First-principles data

1. A15 Zr3Au [Pm-3n]: r2SCAN elastic constant (C11) 232 GPa, elastic constant (C12) 70.7 GPa, elastic constant (C44) 43.2 GPa
2. ZnSe(111)A [F-43m]/InSe(0001) [R3m] interface: r2SCAN+rVV10 work of separation 0.36 J/m², shortest distance across 2.93 Å, interface dipole 0.49 eV